DFT results

Compound  Space group  System  Functional  Remark  Result
orthorhombic PtNi4Mn  Cmmm  -  r²SCAN+SOC  -  spin magnetization 1.14 T
double perovskite tricalcium tungstate  -  -  r²SCAN with HSE06 band edges  only lower bounds  p-type pinning energy E_pin(p) − E_VBM 1.59 eV; n-type doping limit (E_CBM − E_F) 0.27 eV
hexagonal ScInO3(11-20) surface  P6_3/mmc  5.1 Å film  PBEsol  -  mean nearest-neighbor separation 2.000 Å; z_max − z_min of the slab's atomic positions 3.519 Å; smallest interatomic separation 1.875 Å
tetragonal ordered Hg0.5Zn0.5Te  P-4m2  -  HSE06  -  lowest Γ-point phonon frequency excluding acoustic modes (imaginary reported as negative) 21.94 cm^-1
tetragonal PbSr3F8  I4/mmm  -  r²SCAN shifted to the HSE06 gap+SOC  -  static refractive index n(0) 1.57; high-frequency dielectric constant 2.46; RI at 589 nm 1.58; long-wavelength refractive-index anisotropy 0.000; optical anisotropy Δn (589 nm) 0.000; reciprocal dispersive power 53
tetragonal ZnHgPbTe3  I4mm  at 1 GPa  PBEsol  -  V/N 27.4 A^3/atom
tetragonal VTaAg6S8  P-4m2  -  r²SCAN+rVV10  -  principal EFG component V_zz at the Ta site -0.46 ×10²¹ V/m²; quadrupole asymmetry parameter for tantalum 0.00; Ta quadrupolar coupling constant C_Q (absolute value) 35.0 MHz; highest Ta NQR frequency 7.50 MHz; principal EFG component V_zz at the V site 0.126 ×10²¹ V/m²; quadrupole asymmetry parameter for vanadium 0.00
monoclinic strontium pyrovanadate (Sr2V2O7)  C2/m  -  r2SCAN  -  Sr-projected mean phonon frequency 132 cm^-1; V-projected mean phonon frequency 418 cm^-1; O-projected mean phonon frequency 415 cm^-1
tetragonal PaMnGe2O8  I-4m2  -  r²SCAN+U  -  volume-specific absorption cross-section σ_abs/V of a small sphere in H₂O (400–700 nm) 2.9 μm²/μm³; volume-specific absorption cross-section σ_abs/V of a small sphere in H₂O (700–1350 nm) 8.3 μm²/μm³
hexagonal Bi3Sn9Ba4  P6_3/mmc  -  r2SCAN  -  5p orbital population per Ba atom (occupied states) 6.0; centroid of the occupied Ba 5p PDOS (E_F = 0) -14.08 eV; 5s orbital population per Sn atom (occupied states) 1.7; centroid of the occupied Sn 5s PDOS (E_F = 0) -6.86 eV; 5p orbital population per Sn atom (occupied states) 2.8; centroid of the occupied Sn 5p PDOS (E_F = 0) -2.65 eV
triclinic TaMnO4  P-1  at 300 K  r²SCAN+U  -  lattice thermal conductivity along the a axis within a single 100 nm grain 5.2 W/(m K); intragrain lattice thermal conductivity along b for a grain size of 100 nm 6.7 W/(m K); lattice contribution to the thermal conductivity along c within one grain of size 100 nm 4.2 W/(m K)
Ba6SrCuSn8O24  Pmm2  -  r²SCANh  -  formation energy per atom -2.29 eV atom⁻¹
orthorhombic ErCsSiS4  P2_12_12_1  -  r²SCAN+rVV10  4f levels left out  calculated direct gap E_g^dir 3.34 eV
Mo3Ga deposited on InAlAs2(001)  -  -  r²SCAN with HSE06 band edges  this method failed its lab check  Schottky barrier height for electrons 0.58 eV; Schottky barrier height for holes 0.78 eV
Mn3Ga2Cl8  C2/m  -  r²SCAN+U+rVV10  -  electron effective mass m* (in-plane) 6.5 m0; density of states effective mass for electrons 5.2 m0; effective DOS N_c (T = 300 K) 3e+20 cm⁻³; energy offset of the next same-spin conduction band 0.01 eV; hole mass 2.9 m0; intralayer hole effective mass 3.4 m0
KNiBr3  P63/mmc  -  r²SCAN+U+rVV10  -  energy separation to the next valence band of the same spin 0.00 eV
tetragonal Pt2TiZrSi2  P-4m2  -1.6% biaxial strain in the (100) plane  r2SCAN  -  elastic strain energy 9.008 meV atom⁻¹; mean in-plane stress (negative in compression) -5.160 GPa
Al2NbVTe6  P-1  -  r²SCAN+rVV10  -  largest atom-resolved magnetic moment 2.18 μ_B; saturation magnetisation μ_0M_s 0.01 T; min(E_non-FM) − E_FM -1 meV per magnetic atom
Rb3InS3  C2/m  -  r²SCAN+rVV10  -  E_hull 0.0 meV atom⁻¹; cohesive energy 3.33 eV atom⁻¹; theoretical density 3.34 g cm⁻³
tetragonal SnGa2Te  I-42d  -  HSE06+SOC  -  Seebeck coefficient along a at zero doping and T = 300 K -736 μV K⁻¹; Seebeck coefficient along a at zero doping and T = 600 K -369 μV K⁻¹; Seebeck coefficient along a at zero doping and T = 900 K -278 μV K⁻¹; undoped c-axis Seebeck coefficient at 300 K -747 μV K⁻¹; undoped c-axis Seebeck coefficient at 600 K -371 μV K⁻¹; undoped c-axis Seebeck coefficient at 900 K -279 μV K⁻¹
triclinic C14H12N2O3S  P-1  -  HSE06  -  calculated direct gap E_g^dir 3.34 eV; calculated band gap with SOC 3.28 eV
trigonal V2Li2Se3S  P3m1  -  PBEsol  -  Debye temperature from elastic wave velocities 425.3 K
antifluorite dicalcium stannide  -  Sn-119 Mossbauer data  r2SCAN  -  Sn isomer shift relative to CaSnO3 or SnO2 1.74 mm/s; quadrupole splitting (QS) at the Sn site 0.00 mm/s
tetragonal Al2GaN2As  I-4m2  -  PET-OMat-S (machine-learned potential)  without LO-TO splitting  highest phonon wavenumber at q = 0 (without LO–TO splitting) 577 cm^-1
LaNi4Cu  P-6m2  -  r2SCAN  -  V/N 14.2 A^3/atom
Sc6BiSb2As3  C2/m  -  r2SCAN  -  second-order elastic constant C11 169 GPa; second-order elastic constant C12 35.2 GPa; second-order elastic constant C13 35.2 GPa; second-order elastic constant C22 136 GPa; second-order elastic constant C23 65.8 GPa; second-order elastic constant C33 138 GPa
tetragonal Cs3SiF7  P4/mbm  -  r2SCAN  -  high-frequency edge of the phonon DOS 769 cm^-1; highest zone-center longitudinal optical phonon frequency 765 cm^-1; average phonon frequency ⟨ω⟩ 262 cm^-1; Debye temperature from the mean lattice vibrational frequency 503 K; largest phonon band gap 159 cm^-1; zero-point vibrational energy 48.7 meV atom⁻¹
monoclinic Ge2S2SeTe  Cm  at 1 GPa  LDA  -  D(E) averaged from about 0.2 eV below to about 0.2 eV above E_F 0.327 states/eV per atom
tetragonal ZnPd5Se  P4/mmm  -  r2SCAN  -  V/N 15.7 A^3/atom
Y2LuSc3Pd6  Immm  -  PBEsol  -  bulk modulus B_0 112 GPa
tetragonal Ga2La5Te  I4/mcm  -  r2SCAN  -  density of states at the Fermi level 0.89 per eV per atom
tetragonal bismuth copper oxytelluride (BiCuOTe)  P4/nmm  mobile holes (h⁺)  r²SCAN+SOC  The undoped crystal's own electrons and holes change the coefficient by 10 μV/K or more up to 10²⁰ per cm³ at 300 K, up to 10²⁰ at 600 K and up to 10²¹ at 900 K, and the second set's often at heavier doping and lower temperature too. Those values, of which some even have their sign reversed, hang on the overlap, and on giving electrons and holes the same relaxation time. r2SCAN can close a real gap. HSE06 gives these bands a gap of 0.20 eV  S at carrier concentration 1e+18 cm⁻³ and T = 900 K -20 μV K⁻¹; S at carrier concentration 1e+19 cm⁻³ and T = 900 K -18 μV K⁻¹; S at carrier concentration 1e+21 cm⁻³ and T = 900 K 103 μV K⁻¹